First-principles data

r2SCAN with spin–orbit coupling run on hexagonal LaAuGe [P63mc], holes (remark: The undoped crystal's own electrons and holes change the coefficient by 10 μV/K or more up to 10²⁰ per cm³ at 300 K, up to 10²⁰ at 600 K and up to 10²¹ at 900 K, and the second set's often at heavier doping and lower temperature too. Those values, of which some even have their sign reversed, hang on the overlap, and on giving electrons and holes the same relaxation time. r2SCAN can close a real gap) finished: Seebeck coefficient at 300 K and a carrier concentration of 1e+18 cm⁻³ = -8 uV/K, Seebeck coefficient at 300 K and a carrier concentration of 1e+19 cm⁻³ = -8 uV/K, Seebeck coefficient at 300 K and a carrier concentration of 1e+20 cm⁻³ = -6 uV/K, Seebeck coefficient at 300 K and a carrier concentration of 1e+21 cm⁻³ = 12 uV/K
HSEsol run on rhombohedral LaCr2AlO6 [R3] (remark: not the ground state) finished: bulk modulus B0 = 212 GPa